When barium zirconate (100) [Pm-3m]/magnesium germanium phosphide (001) [I-42d] is calculated with r2SCAN+rVV10 with HSE06 band edges, the hole barrier from the film into the substrate is -3.01 eV and the electron barrier from the substrate into the film is -0.42 eV. When Bi1 Li1 Rb2 in P6_3/mmc (temperature: 300) is calculated with Boltzmann equation in PET-MAD, on a structure that the potential relaxed and DFT didn't, the isotropic average of the lattice thermal conductivity κl at 300 K from MLP-based BTE calculations is 0.89 W m⁻¹ K⁻¹, the lattice thermal conductivity (LTC) along the highest-LTC direction, MLFF-based BTE, 300 K is 1.06 W m⁻¹ K⁻¹, the LTC in the most thermally resistive direction at 300 K from the phonon Boltzmann equation with MLIP force constants is 0.81 W m⁻¹ K⁻¹, the ratio of maximum to minimum directional lattice thermal conductivity at 300 K from the Boltzmann transport equation with a machine learning interatomic potential is 1.31, the orientation-averaged phonon thermal conductivity at 300 K excluding phonon-isotope scattering (BTE with MLIP force constants) is 0.90 W m⁻¹ K⁻¹ and the MLIP-predicted mean relative line width of the phonon modes at 300 K from the Peierls-Boltzmann equation is 4.36 %. We ran DFT (PBEsol) on Na1 Sc1 Te2 in R3m (remark: doubtful) and found that its average high-frequency dielectric constant is 8.697 and its zero-frequency electronic refractive index (directional average) is 2.949. When Mg3HgTeSe3 in Imm2 is calculated with WC, the calculated band gap Eg is 0.64 eV. We ran r2SCAN+rVV10 shifted to the HSE06 gap on As1 F6 H3 O1 in P-1 and found that its energy at which direct absorption first reaches 1 per micrometre is 8.42 eV, its calculated E_onset − Eg is 0.46 eV, its energy at which direct absorption first reaches 10 per micrometre is 8.80 eV, its α at 589 nm (direct transitions only) is 0.00 per μm and its ideal solar cell efficiency η (thickness L = 0.5 μm, direct absorption) is 0.0 %. When F4 Ga1 H1 in P2_1/c is calculated with r2SCAN+rVV10, the calculated min. direct gap is 6.83 eV. We ran r2SCAN meta-GGA on Ti12Pt2Au4C9 in P-3m1 and found that its volume is 12.5 A^3/atom. We ran r2SCAN meta-GGA on Au4 La2 Y3 in P2_1/c and found that its La 5d partial density of states at the Fermi level per eV per La atom is 1.46, its La 4f partial density of states at the Fermi level per eV per La atom is 0.15, its Y 4d partial density of states at the Fermi level per eV per Y atom is 1.11 and its Au 5d partial density of states at the Fermi level per eV per Au atom is 0.069. We ran r2SCAN+rVV10 on KErTe2 in R-3m (at 300 K) and found that its phonon frequency at which cumulative κ_lat reaches 50% of the total is 53 cm⁻¹ and its phonon frequency at which cumulative κ_lat reaches 90% of the total is 112 cm⁻¹. We ran HSE06 hybrid DFT on C2 Se2 Ti3 Zr1 in P3m1 and found that its calculated band gap Eg is 0.00 eV. We ran HSE06 hybrid DFT on a random solid solution of CuGaTe1.25Se0.75 in I-42d and found that its calculated Eg^SOC is 1.07 eV and its calculated bowing parameter b of the energy gap is 0.90 eV. When undoped CuGaTe1.25Se0.75 (alloy, chalcopyrite, I-42d) is measured, the band gap is 1.44 eV. We ran r2SCAN meta-GGA on Ag1 Cu8 Mg3 in P3m1 and found that its resistivity–mean free path product along the worst axis is 10.9 ×10⁻¹⁶ Ω m².